First-principles data

| Formula | Symmetry | System | Theory | Remark | Result |
|---|---|---|---|---|---|
| NiRu7 | #187 | under biaxial strain of -1% in the (10-10) plane | PBEsol | - | electronic density of states near the Fermi level (within about 0.2 eV) 1.085 states/eV per atom; strain energy 5.613 meV per atom; average of the two in-plane principal stresses (tension taken as positive) -6.714 GPa |
| MgHf2 | #139 | - | r2SCAN | - | wavelength of the reflectance dip 430 nm; R at the reflectance dip 52 % |
| CaIn2Sb2 | R-3m | - | r2SCAN+rVV10 | - | heat of formation -0.6 eV atom⁻¹ |
| TlInS | #11 | - | r2SCAN+rVV10 | - | average Bader charge of Tl 0.41 e; average Bader charge of In 0.63 e; average Bader charge of S -1.04 e |
| Rb3Cu2InF9 | C2/m | - | r2SCAN+U | - | PDOS(EF) of copper 3d orbitals per eV per atom of Cu 0.37; PDOS(EF) of indium 5s orbitals per eV per atom of In 0.006; PDOS(EF) of indium 5p orbitals per eV per atom of In 0.002; PDOS(EF) of fluorine 2p orbitals per eV per atom of F 0.008 |
| TiP2S6 | #43 | - | r2SCAN and r2SCAN+rVV10 | - | static dielectric constant 10 |
| BaPd2GaSn | #129 | - | r2SCAN | - | imaginary part of the interband dielectric function at 3 eV 5.1; imaginary part of the interband dielectric function at 5 eV 7.1 |
| Ba2ZrPbO6 | #12 | - | r2SCAN | - | crystallographic density Dx 7.280 g/cm^3; average distance from each atom to its closest neighbor 2.235 Å; cell length a 10.38 Å; cell parameter along the b axis 5.995 Å; lattice parameter c 6.015 Å; ∠(a, c) of the conventional cell 125.4 degrees |
| Pb2O3 | #14 | - | r2SCAN | - | stiffness coefficient c11 144 GPa; stiffness coefficient c12 51.0 GPa; stiffness coefficient c13 43.4 GPa; stiffness coefficient c22 150 GPa; stiffness coefficient c23 52.0 GPa; stiffness coefficient c33 117 GPa |
| YTiRuAg | P4mm | - | HSE06 | - | lowest q = 0 optical phonon frequency ν_opt (minus sign if imaginary) 89.80 1/cm |
| LiBeP | #129 | absolute temperature 300 K | r2SCAN | - | median mean free path Λ of thermal energy carriers 13 nm; median vg of heat-carrying phonons 4.5 km s⁻¹; median τ of heat-carrying phonons 3.2 ps |
| Mg2B24C | #118 | substitutional nitrogen on the carbon site | r2SCAN with HSE06 band edges | - | charge-state transition level (+/0) referenced to the VBM 3.33 eV; charge-state transition level (+/0) under the CBM 0.06 eV |
| In2GeTe | #122 | (110)-oriented surface | r2SCAN+rVV10 | - | surface energy per unit area 0.6 J/m2 |
| Ni2FeGeO6 | P1 | - | r2SCAN+U | - | energy separation to the next valence band of the same spin 0.15 eV |
| La(111) on W-ended WC(0001) (tungsten carbide structure) | - | - | r2SCAN+rVV10 | - | equilibrium interface separation deq 2.73 Å |
| Ag2ScAlTe4 | I-4 | - | r2SCAN+rVV10 | - | one-dimensional rms displacement of Ag atoms at 0 K 0.057 Å; one-dimensional rms displacement of Sc atoms at 0 K 0.053 Å; one-dimensional rms displacement of Al atoms at 0 K 0.057 Å; one-dimensional rms displacement of Te atoms at 0 K 0.046 Å |
| Ti2Pt2Ni2InAl | #115 | uniaxial strain ε = +1% along [001] | HSE06 | - | lowest q = 0 optical phonon frequency ν_opt (minus sign if imaginary) 61.07 1/cm |
| AlMoF6 | #225 | - | HSE06 | - | optical permittivity ε_opt 2.04; refractive index 1.43; n_max − n_min 0.000; sub-bandgap reflectance 0.031; electronic contribution to the polarizability 7.06 Å³ per formula unit |
| LaLuCu2O2Se2 | #99 | -2.4% [100] uniaxial strain, lateral dimensions fixed | PBEsol | doubtful | static dielectric constant 19 |
| Rb2CaMgSb2 | P-4m2 | - | HSE06 | - | calculated band gap Eg 1.8 eV |
| Sc4SnCBi | #63 | - | r2SCAN | - | calculated band gap Eg 0.0 eV |
| PbGe12Si3 | P3m1 | - | PBEsol | - | electronic density of states near the Fermi level (within about 0.4 eV) 0.134 states/eV per atom |
| BaMg2Si2O7 | C2/c | - | r2SCAN | - | average Bader charge of Ba 1.68 e; average Bader charge of Mg 1.76 e; average Bader charge of Si 3.31 e; average Bader charge of O -1.69 e |
| C13H8Cl2O | C2/c | - | r2SCAN+rVV10 | - | nearest-neighbour C–H distance 1.08 Å; nearest-neighbour C–O distance 1.23 Å; dNN(C–C) 1.38 Å; nearest-neighbour C–Cl distance 1.73 Å |